DFT results

At the r2SCAN, with faces that a learned potential relaxed and DFT didn't level, K4Mg25 (I-43m) (face: (1 0 0)) shows a formation energy of a 5 nm nanoparticle from MLIP-relaxed slabs (no DFT relaxation) of 0.256 eV/atom.

At the r2SCAN+rVV10, with faces that a learned potential relaxed and DFT didn't level, BiLa3N (No. 194) shows a formation energy of a 5 nm nanoparticle from MLIP-relaxed slabs (no DFT relaxation) of -1.011 eV/atom.